Computed values

| Formula | Space group | Case | Method | Remark | Result |
|---|---|---|---|---|---|
| orthorhombic FeAl<sub>3</sub>Si<sub>2</sub>(110)/rhombohedral alumina(0001) interface | - | - | r2SCAN+rVV10 | - | shortest nearest-neighbour distance across the interface 1.88 angstrom; interface dipole potential 1.22 eV |
| tetragonal Al<sub>2</sub>SbP (110) surface | I-42d | top layer Al, then SbP | r2SCAN+rVV10 | - | offset of the empty surface band minimum below the bulk CBM 0.36 eV; isotropic surface stress f (tensile positive) 0.6 N/m |
| chalcopyrite BeGeAs<sub>2</sub> | - | - | HSE06 + spin-orbit coupling | - | undoped Seebeck coefficient α at 600 K (scattering rate ∝ DOS) 75 μV/K; undoped Seebeck coefficient α at 900 K (scattering rate ∝ DOS) 66 μV/K |
| BaRhSn2Ge | I4mm | - | r²SCAN | - | nearest-neighbour Rh–Ge distance 2.41 angstrom; nearest-neighbour Rh–Sn distance 2.65 angstrom; nearest-neighbour Ba–Ge distance 3.46 angstrom |
| AgMgIrF6 | P-31c | at 600 K | r²SCAN | - | phonon frequency below which 50% of the heat is carried 44 1/cm; phonon frequency below which 90% of the heat is carried 163 1/cm |
| monoclinic CrTa<sub>2</sub>O<sub>6</sub> | P2<sub>1</sub>/c | - | r2SCAN+U | - | band gap pressure coefficient -54.9 meV/GPa; calculated hydrostatic deformation potential of the gap (dE_g/dlnV) 9.29 eV; calculated direct-gap volume deformation potential a<sub>V</sub> 8.10 eV; relative change in magnetic moment per unit volumetric strain, (dM/M)/(dV/V) 0.26; bulk modulus −V(∂P/∂V) 169 GPa |
| trigonal Ga<sub>6</sub>PAs<sub>4</sub>Sb | P3m1 | - | PET-OMat-S (machine-learned potential) | - | lowest zone-center optical phonon frequency (negative if imaginary) 28.94 1/cm |
| tetragonal MgCdZn<sub>2</sub>Te<sub>4</sub> | I-42m | Mg-site Co, under the most favorable growth conditions for the defect | r2SCAN+rVV10 with HSE06 band edges | further charges may be stable | defect formation energy at mid-gap 0.36 eV |
| triclinic Bi<sub>2</sub>O<sub>3</sub>(SeO<sub>4</sub>) | P1 | - | r²SCAN | - | number of electrons in occupied 6s states per Bi atom 1.6; bismuth 6s band centre (filled states only, valence band top at zero) -8.05 eV; number of electrons in occupied 6p states per Bi atom 1.2; bismuth 6p band centre (filled states only, valence band top at zero) -3.68 eV; number of electrons in occupied 4p states per Se atom 1.4; selenium 4p band centre (filled states only, valence band top at zero) -5.90 eV |
| triclinic Ru<sub>3</sub>As<sub>7</sub>P<sub>5</sub> | P1 | - | mBEEF | doubtful: it includes the strain energy of another functional's geometry | enthalpy of mixing ΔH<sub>mix</sub> from the P-1 end members RuP<sub>4</sub> and RuAs<sub>4</sub> 36.52 meV per atom |
| monoclinic Cu<sub>2</sub>InSe<sub>2</sub>S | C2/m | - | HSE | - | calculated band gap 0.3 eV |
| monoclinic KNa<sub>2</sub>In<sub>3</sub>I<sub>6</sub> | C2/m | - | r2SCAN+rVV10 | - | energy above the ground-state hull 49 meV per atom; cohesion energy 2.64 eV per atom; ρ 4.24 g cm⁻³; formation enthalpy with spin-orbit coupling -0.969 eV per atom |
| tetragonal Na<sub>2</sub>PdH<sub>2</sub> | I4/mmm | hole carriers | HSE06 + spin-orbit coupling | - | S at carrier concentration 1e+18 cm⁻³ and T = 600 K -50 μV/K; S at carrier concentration 1e+19 cm⁻³ and T = 600 K -49 μV/K; S at carrier concentration 1e+20 cm⁻³ and T = 600 K -42 μV/K; S at carrier concentration 1e+21 cm⁻³ and T = 600 K 26 μV/K |
| LuScTa2O8 | I-4m2 | - | mBJ | - | m<sub>e</sub>* 1.56 m_e |
| orthorhombic TlSnBr<sub>2</sub>F (010) surface | Imm2 | - | r2SCAN+rVV10 | - | surface χ (semilocal DFT) 3.47 eV; surface semilocal ionization energy 6.66 eV |
| Sr2O(CN2) | R-3m | electrons | HSE06 + spin-orbit coupling | - | S at carrier concentration 1e+18 cm⁻³ and T = 900 K -735 μV/K; S at carrier concentration 1e+19 cm⁻³ and T = 900 K -536 μV/K; S at carrier concentration 1e+20 cm⁻³ and T = 900 K -340 μV/K; S at carrier concentration 1e+21 cm⁻³ and T = 900 K -157 μV/K |
| tetragonal La<sub>4</sub>Si<sub>2</sub>O<sub>7</sub>Se<sub>3</sub> | I4<sub>1</sub>/amd | vacancy on the La sublattice, Wyckoff site 16h, x = 0, y = 0.01, z = 0.33 | r2SCAN with HSE06 band edges | further charges may be stable | (+/2-) CTL above the VBM 0.54 eV; (+/2-) CTL below the CBM 2.79 eV; (2-/3-) CTL above the VBM 1.05 eV; (2-/3-) CTL below the CBM 2.28 eV |
| cubic ScHfCoRu | F-43m | - | r²SCAN | - | density of states at the Fermi level 0.29 per eV per atom |
| monoclinic Zr<sub>4</sub>AuZn<sub>5</sub> | C2/m | - | r²SCAN | - | nearest-neighbour spacing d(Zn–Zn) 2.56 angstrom; nearest-neighbour Au–Zn distance 2.70 angstrom; nearest-neighbour Zr–Zn distance 2.72 angstrom |
| monoclinic FeCr<sub>2</sub>SeS<sub>3</sub> | Cm | - | r2SCAN+U and HSE06 | - | maximum longitudinal piezoelectric stress coefficient 0.09 C/m²; maximum longitudinal piezoelectric strain coefficient 1.7 pC/N; max. piezo charge constant d (shear mode) 5.3 pC/N; hydrostatic charge coefficient d<sub>h</sub> (absolute value) 0.5 pC/N; maximum longitudinal piezoelectric voltage coefficient 13.2 mV m/N; maximum k_t² 0.1 % |
| orthorhombic CoRhAs (100) surface | Pnma | top layer Rh, then Co | r²SCAN | - | work function φ 4.5 eV |
| rhombohedral CaMgV<sub>2</sub>O<sub>4</sub> | R-3m | - | r2SCAN+U | - | energy lowering from the most stable collinear to a spiral spin structure 6.9 meV per magnetic atom; turn angle per unit length of the magnetic spiral 384 ° per nm; real-space periodicity of the spiral magnetic order 9 angstrom; angular deviation δθ from collinearity for the nearest twisted spin pair in the magnetic spiral 60 degrees |
| alpha-LiGaO<sub>2</sub> | - | - | r2SCAN+rVV10 | - | bulk modulus K 145 GPa |
| perovskite Mn<sub>2</sub>CrSbO<sub>6</sub> | - | - | r2SCAN+U | - | elastic modulus c<sub>46</sub> -2.1 GPa |